Boltzmann equation in r2SCAN predicts that rock-salt rubidium bromide [Fm-3m, no. 225] has a mean ratio of phonon line width to phonon frequency at 300 K (DFT-BTE, r2SCAN) of 4.21 %.
Boltzmann equation in r2SCAN+rVV10 predicts that LiTaI6 [R-3] (temperature: 300) has a mean ratio of phonon line width to phonon frequency at 300 K (DFT-BTE, r2SCAN) of 10.53 %.
Boltzmann equation in r2SCAN predicts that CrMgRhS₄ [Imma, no. 74] (temperature: 300) has a mean ratio of phonon line width to phonon frequency at 300 K (DFT-BTE, r2SCAN) of 0.44 % and a relative coherence contribution to the lattice thermal conductivity at 300 K (BTE, r2SCAN) of 0.72 %.
Boltzmann equation in r2SCAN gives HgTe (mercury telluride) [F-43m, no. 216] (temperature: 300) a mean ratio of phonon line width to phonon frequency at 300 K (DFT-BTE, r2SCAN) of 8.28 %.